Calculated properties

a (001)-oriented Fe₂RuTe₃Se₃ surface (P2₁2₁2₁, No. 19) (without spin polarization) was studied in r2SCAN+rVV10, where its valence band maximum below the vacuum level equals 5.0 eV.
a (101)-oriented CuCd₂InS₄ surface (I-42m, No. 121) (outermost layer a half-occupied layer of Cu, subsurface S, from the bulk band edges) was studied in r²SCAN, where its valence band maximum below the vacuum level equals 5.5 eV.